Simulation summary

Task: estimate the r²SCAN result for rhombohedral Pt₂Fe₆YbBaSb₂₄ (space group R3̄).
Answer: conventional cell volume (hexagonal axes) 2350 Å³ and number of formula units Z 3

Task: estimate the HSE result for tetragonal AuLa₂LiO₂Te₂ (space group P4̄m2).
Answer: volume of the unit cell (Z = 1) 172.9 Å³

Task: estimate the r²SCAN result for cubic SnPdCa (space group F4̄3m).
Answer: volume of the unit cell 295.1 Å³ and number of formula units Z 4

Task: estimate the r2SCAN+rVV10 result for KMnSb (space group P4/nmm).
Answer: unit-cell volume (6 atoms) 173.6 Å³ and volume per atom 28.93 Å³

Task: estimate the r²SCAN result for Sr3MgGeP4 (space group P212121).
Answer: conventional cell volume 936.7 Å³, number of formula units Z 4 and volume per atom 26.02 Å³

Task: estimate the r²SCAN result for orthorhombic strontium arsenide (Sr₃As₂) (space group Fdd2).
Answer: unit-cell volume 1478 Å³, number of atoms in the cell 40 and volume per atom 36.95 Å³

Task: estimate the HSE result for cubic NbSi (space group P2₁3).
Answer: cell volume V (Z = 4) 126.7 Å³

Task: estimate the r²SCAN result for triclinic bismuth magnesium titanate (Bi₂MgTiO₆) (space group P1).
Answer: unit cell volume (10 atoms) 136.8 Å³ and volume per atom 13.68 Å³

Task: estimate the HSE result for orthorhombic ZnRh₂Hf (space group Pmmm).
Answer: volume of the conventional unit cell (4 atoms) 61.05 Å³

Q: What does BEEF-vdW give for monoclinic Ca₄H₆BrCl (space group C2/m)?
A: The volume of the conventional unit cell is 364.6 Å³ and the number of formula units Z is 2.

Task: estimate the r²SCAN result for tetragonal NpSi₃ (space group P4/mmm).
Answer: unit cell volume 65.65 Å³ and number of formula units Z 1

Q: What does r2SCAN+rVV10 give for hexagonal NbIn₂S₂ (space group P6̄m2)?
A: The cell volume is 108.8 Å³ and the number of atoms in the cell is 5.

Task: estimate the DFT-LDA result for trigonal ZrSi₇C₈ (space group P3m1).
Answer: unit-cell volume (16 atoms) 172.8 Å³

Q: What does SevenNet-0 (machine-learned potential) give for chalcopyrite AlGaAs₂?
A: The unit cell volume is 378.4 Å³ and the number of atoms in the cell is 16.

Q: What does DFT-LDA give for monoclinic Y₄PNS₂ (space group P2/m)?
A: The cell volume V (Z = 1) is 151.0 Å³.

Task: estimate the SevenNet-l3i5 (machine-learned potential) result for orthorhombic CaSrC₂O₆ (space group Pmc2₁).
Answer: cell volume (20 atoms) 256.5 Å³ and volume per atom 12.82 Å³